DFT results

MoCo₇ (Pmmm) was studied in SevenNet-0 (machine-learned potential), where its unit cell volume equals 91.11 Å³ and its number of formula units Z equals 1.
CaBeB (P-6m2) was studied in r²SCAN+rVV10, where its conventional cell volume (Z = 1) equals 44.40 Å³ and its volume per atom equals 14.80 Å³.
Cs2CaH2F2 (I4/mmm) was studied in r²SCAN+D3(BJ), where its cell volume V equals 310.7 Å³ and its number of formula units Z equals 2.
Within PET-MAD-S 1.6+D3(BJ) (machine-learned potential), HfSiO4 (I41md) is found to have a unit-cell volume (24 atoms) of 242.0 Å³.